Calculated properties

Within DFT (PBEsol), cubic perovskite CaCrO₃ (remark: not the ground state) is found to have a mean atomic volume of 10 A^3/atom.
titanium tellurite (TiTe₃O₈) (Ia3̄, No. 206) was studied in r2SCAN meta-GGA, where its Fröhlich polaron constant α of conduction electrons equals 3.96, its electron polaron stabilization energy equals 246 meV, its hole Fröhlich coupling constant equals 8.38 and its average ħω_LO equals 59 meV.
Within r2SCAN meta-GGA, La2MnRh3Ge4 (P-4m2) is found to have a largest spin magnetic moment in an atom-centered sphere of 3.61 μ_B.
Within r²SCAN + spin-orbit coupling, Rh₂PtIn (I4̄m2, No. 119) is found to have a MAE density of -6.32 MJ/m³, a magnetocrystalline anisotropy (MCA) of -1.2 meV per magnetic atom and a magnetic polarization J (spin only) of 0.23 T.
CaSnN₂ (I4̄2d, No. 122) was studied in r2SCAN meta-GGA, where its Sn 5s orbital occupancy per atom equals 1.0, its occupied Sn 5s band center relative to the valence band maximum equals -8.04 eV, its Sn 5p orbital occupancy per atom equals 1.2, its occupied Sn 5p band center relative to the valence band maximum equals -2.94 eV, its N 2p orbital occupancy per atom equals 4.5 and its occupied N 2p band center relative to the valence band maximum equals -1.82 eV.
LaEuCoH6 (F-43m) was studied in r2SCAN meta-GGA, where its electronic DOS at the Fermi energy equals 0.016 per eV per atom.
Within r²SCAN+U, VAs₂O₇ (P2₁, No. 4) (T/K = 600) is found to have a median phonon mean free path for heat conduction of 4.9 nm, a κ-weighted median phonon speed of 2.4 km/s and a median τ of heat-carrying phonons of 2.0 ps.
Within HSE06 hybrid DFT, the (111) Ca₂Rh surface (Fm3̄m, No. 225) (film thickness 3.9 Å) is found to have a DOS within ~0.2 eV of E_F of 0.620 states/eV per atom.
Within HSE06 hybrid DFT, Zr₂S (P6₃/mmc, No. 194) (pressurized to 5 GPa) is found to have a mean atomic volume of 19 A^3/atom.
Zn3As2O6 (Pbam) was studied in r2SCAN meta-GGA, where its mean Zn on-site force constant equals 180 N/m, its mean As on-site force constant equals 418 N/m and its mean O on-site force constant equals 236 N/m.
Within r2SCAN meta-GGA, MnPdAuZn (I4̄m2, No. 119) is found to have a Mn 3d contribution to N(E_F) in states per eV per Mn atom of 0.45, a Pd 4d contribution to N(E_F) in states per eV per Pd atom of 0.23, an Au 5d contribution to N(E_F) in states per eV per Au atom of 0.090 and a Zn 3d contribution to N(E_F) in states per eV per Zn atom of 0.007.
β-Cu2V2O7 (C2/c) was studied in r2SCAN meta-GGA, where its effective electron mass at 4° to the c direction equals 2.4 m_e, its effective electron mass in the b direction equals 2.9 m_e and its conduction-band effective mass 4° off the bc-plane normal equals 14 m_e.
Hg₃SeS₂ (C2, No. 5) was studied in r2SCAN meta-GGA, where its mean atomic volume equals 26 A^3/atom.
Hf₃Co₈Pd (R3m, No. 160) was studied in r2SCAN meta-GGA, where its density of states at the Fermi level with spin-orbit coupling equals 0.84 per eV per atom.
Within r²SCAN+U, LaYCo₂O₆ (Pmc2₁, No. 26) is found to have a modulus of rigidity of 108 GPa, a Young's modulus of 276 GPa, a Poisson's ratio σ of 0.28, a ρ_calc of 6.86 g/cc, a bulk modulus B of 203 GPa and an A_U of 0.19.
La₂MgAu₃Ga₄ (P4̄m2, No. 115) was studied in r2SCAN meta-GGA, where its electronic DOS at the Fermi energy equals 0.43 per eV per atom.
The O–O complex (Oᵢ–Oᵢ) in alpha-aluminum oxide (R3̄c, No. 167) was studied in HSE06 hybrid DFT (remark: O_i–O_i(-4) may not be converged), where its binding energy for (Oᵢ-Oᵢ)⁴⁻ formed from Oᵢ²⁻ + Oᵢ²⁻ (positive means attraction) equals 0.08 eV.
Within DFT (PBEsol), RbKCu₂C₄ (P4̄m2, No. 115) (superlattice with 1/1 periodicity) is found to have a formation enthalpy of 0.4 eV atom⁻¹.
Within r2SCAN meta-GGA, the 121Sb Mössbauer spectrum of Hf₃TiC₂Sb₂ (P3m1, No. 156) is found to have a mean IS (vs. InSb) of 0.38 mm/s.
Within r2SCAN meta-GGA, V3GeC (Cmcm) is found to have a magnetization M of 0.0 μB per atom.
Within r²SCAN+rVV10, aluminum nitride (101̄0) covered by antimony(0001) (remark: this method failed its lab check) is found to have a W_sep of 0.62 J/m2 and a W_adh (upper limit 2 × metal surface energy) of 0.60 J/m2.
H₂PoCl₆ (C2/c, No. 15) was studied in r²SCAN+rVV10, where its H 1s orbital occupancy per atom equals 0.4, its occupied H 1s band center relative to the valence band maximum equals -4.53 eV, its Po 6p orbital occupancy per atom equals 2.5, its Cl 3p orbital occupancy per atom equals 5.4 and its occupied Cl 3p band center relative to the valence band maximum equals -1.41 eV.
Ca4Al3Si (Pmm2) was studied in r2SCAN meta-GGA, where its main component V_zz of the EFG tensor at Si equals 0.76 ×10²¹ V/m² and its Si quadrupolar asymmetry parameter η_Q equals 0.90.
KTl2Br4 (P2/m) was studied in r²SCAN+rVV10, where its calculated E_g equals 0.2 eV.